{"compound": "Ga2AlNAs2", "space_group": "P3m1", "method": "SG4", "formation energy [eV/atom]": -0.09}
{"compound": "HfZrMoPt", "space_group": "P4mm", "method": "PBEsol", "formation energy [eV/atom]": -0.61}